formula	symmetry	system	method	remark	result
epsilon-Fe$_{3}$Ge	-	evaluated at temperature T = 600 K	DFT-r2SCAN	metallic, and in good metals electrons carry most of the heat; by PBEsol, their part is 39 W/(m K) at 300 K; the lattice part leaves out scattering by electrons, so may be too high	phonon thermal conductivity (κ$_{ph}$) 2.4 W/m-K; isotopically pure lattice thermal conductivity 2.4 W/m-K; κ$_{L}$ at 100 nm grain size 2.3 W/m-K; phonon thermal diffusivity D$_{ph}$ 0.73 mm²/s; ρc_v 3.32 MJ/(m³ K); anharmonic phonon linewidth as a percentage of phonon frequency (weighted by heat capacity) 4.3
Pd$_{8}$GeAs$_{2}$	C2/m, #12	-	DFT-r2SCAN	-	plasma energy 4.22 eV; rms electron group velocity at E$_{F}$ 5.39 ×10⁵ m/s; λ × ρ$_{0}$ 15.7 ×10⁻¹⁶ Ω m²; lowest plasma frequency ω$_{p}$ 3.43 eV; ω$_{p}$,max 4.69 eV; ρλ along the most favorable axis 13.9 ×10⁻¹⁶ Ω m²
bismuth selenobromide (BiSeBr)	P6$_{3}$mc, #186	biaxially strained by +2.25% in the (0001) plane	vdW-DF3-opt1	-	min. optical phonon freq. at Γ (imag. as negative) 21.30 1/cm
KHSe	I4mm	-	rev-vdW-DF2	-	CBM effective mass 0.38 m0
Sr$_{3}$ErRhO$_{6}$ (strontium erbium rhodium oxide)	R$\bar{3}$c, #167	evaluated at temperature T = 300 K	DFT-r2SCAN	-	cubic-to-harmonic force ratio in percent at classical thermal displacements 14; percentage contribution of four-phonon processes to the scattering of heat-carrying phonons 5; 100 × κ$_{C}$/(κ$_{P}$ + κ$_{C}$) 7
K3Sc(IO3)6	P-1	-	DFT-r2SCAN	-	average partial charge on potassium by Bader partitioning 0.88 e; average partial charge on scandium by Bader partitioning 2.19 e; average partial charge on iodine by Bader partitioning 2.70 e; average partial charge on oxygen by Bader partitioning -1.17 e
Mg$_{2}$AgGaAl intermetallic	P2$_{1}$/m, #11	-	DFT-r2SCAN	-	plasma energy 5.33 eV; rms electron group velocity at E$_{F}$ 9.25 ×10⁵ m/s; λ × ρ$_{0}$ 16.7 ×10⁻¹⁶ Ω m²; lowest plasma frequency ω$_{p}$ 4.38 eV; ω$_{p}$,max 5.82 eV; ρλ along the most favorable axis 14.5 ×10⁻¹⁶ Ω m²
I4122 CdAs2(100) on P63/mmc BN(0001)	-	-	r2SCAN+rVV10 with HSE06 band edges	-	VBM of the film relative to the substrate 2.65 eV; CBM of the film relative to the substrate -1.96 eV
Ba$_{2}$Ni$_{3}$Ga intermetallic	Pmm2, #25	-	DFT-HSE06	-	min. optical phonon freq. at Γ (imag. as negative) 62.55 1/cm
NaPd2PtSi2	Imm2	-	DFT-r2SCAN	-	optical absorption per unit volume of a small spherical particle in water between 400 and 700 nm 21 μm²/μm³; optical absorption per unit volume of a small spherical particle in water between 700 and 1350 nm 5.3 μm²/μm³
Zr$_{6}$AuC$_{4}$ (zirconium gold carbide)	Cmcm, #63	-	DFT-r2SCAN	-	average partial charge on zirconium by Bader partitioning 1.76 e; average partial charge on gold by Bader partitioning -2.09 e; average partial charge on carbon by Bader partitioning -2.12 e
VGe$_{2}$O$_{6}$	C2/c, #15	(001) surface, 5.2 Å thick layer	HSE12s	-	theoretical band gap 0.90 eV
Rh$_{3}$SbTe$_{5}$	Pmn2$_{1}$, #31	-	r2SCAN+rVV10	-	crystal density 8.40 g/cm3; decomposition energy (negative if stable) 7 meV atom⁻¹; E$_{coh}$ 4.14 eV per atom; N(E$_{F}$) 0.17 per eV per atom
TiPd$_{5}$Al intermetallic	P4/mmm, #123	-	DFT-r2SCAN	-	ΔE$_{f}$ -0.68 eV per atom
Li8SnO6	R-3	holes	r2SCAN with spin–orbit coupling	-	absolute Seebeck coefficient S(T = 300 K) at doping level N = 1e+18 cm⁻³ 778 μV K⁻¹; absolute Seebeck coefficient S(T = 300 K) at doping level N = 1e+19 cm⁻³ 580 μV K⁻¹; absolute Seebeck coefficient S(T = 300 K) at doping level N = 1e+20 cm⁻³ 382 μV K⁻¹; absolute Seebeck coefficient S(T = 300 K) at doping level N = 1e+21 cm⁻³ 193 μV K⁻¹
La3BiS6	R-3	at 600 K	r2SCAN+rVV10	-	frequency below which phonons contribute 50% of κ$_{L}$ 29 1/cm; frequency below which phonons contribute 90% of κ$_{L}$ 93 1/cm
ordered RuSb$_{1.5}$As$_{0.5}$	Pm, #6	99Ru Mössbauer spectrum	DFT-r2SCAN	-	average Mössbauer isomer shift (IS) referenced to ruthenium metal -0.53 mm/s
SrTiO3	-	Cu migration by the interstitial mechanism, tetragonal, charge +2, unpaired electrons: 1	DFT-r2SCAN	this method missed its lab check	three-dimensional diffusion barrier 1.81 eV
CuMoO4-III	P-1	-	DFT-r2SCAN	-	energy above the convex hull 0.0 meV atom⁻¹; E$_{coh}$ 5.13 eV per atom; crystal density 5.56 g/cm3
Cd2HfO4	C2/m	+2.25% biaxial strain in the (001) plane	DFT-HSE06	-	min. optical phonon freq. at Γ (imag. as negative) 59.85 1/cm
I4/mcm CuAl$_{2}$(101) on I$\bar{4}$2m Cu$_{2}$HgGeS$_{4}$(110)	-	-	r2SCAN+rVV10 with HSE06 band edges	this method failed a lab check: a barrier's change between two metals on one substrate	n-SBH 0.32 eV; p-SBH 0.76 eV
ordered Sn$_{0.5}$Si$_{0.5}$O$_{2}$	Cmmm, #65	-	DFT (LDA)	-	theoretical min. direct gap 2.307 eV
YTiIr2	Fm-3m	-	DFT-r2SCAN	-	shortest Ti–Ir bond length 2.83 angstrom; shortest Y–Ir bond length 2.83 angstrom
Ba3SrNb2O9	P63/mmc	-	DFT-r2SCAN	-	energy above the convex hull 13 meV atom⁻¹; E$_{coh}$ 6.26 eV per atom; crystal density 5.53 g/cm3